When Hf in dilute solid solution in FePd2Se2 in #72 is calculated with r²SCAN (remark: it replaces Pd), the heat of solution at saturation is 1.09 eV and the change of volume is 8.7 Å³ per solute atom.